First-principles data

[r2SCAN] HfTi2C2 (R-3m): atomic volume = 13.2 A^3/atom